## Gd<sub>2</sub>AuGe (space group Amm2)
r²SCAN results
E<sub>form</sub>: -0.9 eV atom⁻¹